We ran r2SCAN on Cu2 Hg1 In2 S5 in Cm, no. 8 and found that its single-crystal elastic constant C11 is 114 GPa, its single-crystal elastic constant C12 is 37.9 GPa, its single-crystal elastic constant C13 is 55.6 GPa, its single-crystal elastic constant C22 is 111 GPa, its single-crystal elastic constant C23 is 57.8 GPa and its single-crystal elastic constant C33 is 94.6 GPa.
When Mg1 Ni8 Sc3 in R3m, no. 160 is calculated with r2SCAN, the single-crystal elastic constant C11 is 251 GPa, the single-crystal elastic constant C12 is 110 GPa, the single-crystal elastic constant C13 is 97.2 GPa, the single-crystal elastic constant C33 is 262 GPa, the single-crystal elastic constant C44 is 59.9 GPa and the single-crystal elastic constant C14 is -16.3 GPa.
We ran r²SCAN+rVV10 on C16H11Cl4CsO6 in P-1 and found that its single-crystal elastic constant C45 is -2.3 GPa, its single-crystal elastic constant C46 is 2.1 GPa and its single-crystal elastic constant C56 is 1.4 GPa.
When CH4N6 in P21/c is calculated with r²SCAN+rVV10, the single-crystal elastic constant C46 is 3.1 GPa.
When C5 O1 Zr6 in C2/m, no. 12 is calculated with r2SCAN, the single-crystal elastic constant C11 is 450 GPa, the single-crystal elastic constant C12 is 110 GPa, the single-crystal elastic constant C13 is 117 GPa, the single-crystal elastic constant C22 is 458 GPa, the single-crystal elastic constant C23 is 118 GPa and the single-crystal elastic constant C33 is 450 GPa.
We ran r²SCAN+rVV10 on Bi1 Cl6 Li2 Rb1 in R-3, no. 148 and found that its single-crystal elastic constant C11 is 35.3 GPa, its single-crystal elastic constant C12 is 12.1 GPa, its single-crystal elastic constant C13 is 8.9 GPa, its single-crystal elastic constant C33 is 24.4 GPa, its single-crystal elastic constant C44 is 6.1 GPa and its single-crystal elastic constant C14 is -1.1 GPa.
We ran r2SCAN on La3CuSnS7 in P63 and found that its single-crystal elastic constant C11 is 108 GPa, its single-crystal elastic constant C12 is 34.4 GPa, its single-crystal elastic constant C13 is 47.7 GPa, its single-crystal elastic constant C33 is 60.0 GPa and its single-crystal elastic constant C44 is 32.8 GPa.
We ran r2SCAN on As2 S1 Ti5 in Pbam, no. 55 and found that its single-crystal elastic constant C11 is 187 GPa, its single-crystal elastic constant C12 is 119 GPa, its single-crystal elastic constant C13 is 108 GPa, its single-crystal elastic constant C22 is 201 GPa, its single-crystal elastic constant C23 is 118 GPa and its single-crystal elastic constant C33 is 240 GPa.
When B1 Cs1 O8 P2 Zn1 in P-1, no. 2 is calculated with r2SCAN, the single-crystal elastic constant C11 is 66.6 GPa, the single-crystal elastic constant C12 is 24.9 GPa, the single-crystal elastic constant C13 is 16.8 GPa, the single-crystal elastic constant C22 is 56.1 GPa, the single-crystal elastic constant C23 is 20.8 GPa and the single-crystal elastic constant C33 is 72.1 GPa.
When B1 Ca1 Cu1 Rh2 in P4/mmm, no. 123 is calculated with r2SCAN, the single-crystal elastic constant C11 is 302 GPa, the single-crystal elastic constant C12 is 114 GPa, the single-crystal elastic constant C13 is 68.6 GPa, the single-crystal elastic constant C33 is 252 GPa, the single-crystal elastic constant C44 is 31.6 GPa and the single-crystal elastic constant C66 is 82.5 GPa.
When C<sub>24</sub>H<sub>16</sub>Cd<sub>2</sub>N<sub>18</sub> in P-1, no. 2 is calculated with r²SCAN+rVV10, the single-crystal elastic constant C45 is 1.6 GPa, the single-crystal elastic constant C46 is 1.7 GPa and the single-crystal elastic constant C56 is 2.0 GPa.
When Mg1 Ni1 Zn11 in C2/m, no. 12 is calculated with r2SCAN, the single-crystal elastic constant C11 is 121 GPa, the single-crystal elastic constant C12 is 73.2 GPa, the single-crystal elastic constant C13 is 72.0 GPa, the single-crystal elastic constant C22 is 124 GPa, the single-crystal elastic constant C23 is 90.1 GPa and the single-crystal elastic constant C33 is 132 GPa.